Simulation summary

Hf2MnRu (#225) by GGA-PBEsol => cell volume V 254.2 Å³, number of formula units Z 4
ordered Ti3Al0.5In0.5O (#38) by SevenNet-0 (machine-learned potential) => cell volume V 292.2 Å³, number of atoms in the cell 20
Zn6Al (#125) by r²SCAN => cell volume V (Z = 2) 217.7 Å³
Ba2SrO3 (P-3m1) by mBEEF => cell volume V 120.6 Å³, number of atoms in the cell 6
Cs2CrO4 (dicesium chromate) (#62) by vdW-DF-cx => cell volume V 584.9 Å³, number of atoms in the cell 28, volume per atom 20.89 Å³
rock-salt cadmium monoxide by GGA-PBEsol => cell volume V 104.0 Å³, number of atoms in the cell 8, volume per atom 13.00 Å³
Al2SbBi (#122) by GGA-PBEsol => cell volume V (Z = 4) 488.4 Å³
Hf3C2P (#164) by HSE => cell volume V 85.09 Å³, number of atoms in the cell 6
rock-salt yttrium monoselenide (#225) by GGA-PBE => cell volume V 191.9 Å³, number of formula units Z 4, volume per atom 23.99 Å³
Y2Ag2MgSn (P3m1) by DFT-LDA => cell volume V 134.4 Å³, number of atoms in the cell 6
delafossite copper tantalum nitride by GGA-PBE => cell volume V (hexagonal axes, Z = 3) 151.4 Å³
Sr2Au2Al (#43) by r²SCAN => cell volume V 1070 Å³, number of atoms in the cell 40, volume per atom 26.76 Å³
Hf3ZrO8 (P-1) by SevenNet-l3i5 (machine-learned potential) => cell volume V 273.3 Å³, number of formula units Z 2
KSeO2F (potassium fluoroselenite) (#9) by r²SCANh => cell volume V (20 atoms) 352.6 Å³
In2SiGeO6 (#157) by GGA-PBEsol => cell volume V 141.3 Å³, number of formula units Z 1
Ti3Sn2O10 (#35) by r²SCANh => cell volume V (Z = 4) 658.2 Å³
Pt2NiRu3 (#160) by r²SCAN+rVV10 => cell volume V (hexagonal axes) 290.2 Å³, number of formula units Z 3
Al2AsP (#156) by GGA-PBE => cell volume V 88.56 Å³, number of formula units Z 1
TiCu3 (#221) by EAM (force field) => cell volume V 52.83 Å³, number of formula units Z 1, volume per atom 13.21 Å³
ScYN2 (#123) by GGA-PBEsol => cell volume V (4 atoms) 51.38 Å³
Cu2ZnGeTe4 (I-4) by HSE => cell volume V 440.4 Å³, number of atoms in the cell 16
Zn2P2S6 (C2/m) by HSE06+D3 => cell volume V (20 atoms) 378.8 Å³
Ni2ZnAl (#225) by r²SCAN => cell volume V (Z = 4) 186.2 Å³
Na3AsS4 (Cmc21) by r²SCAN => cell volume V (Z = 4) 705.0 Å³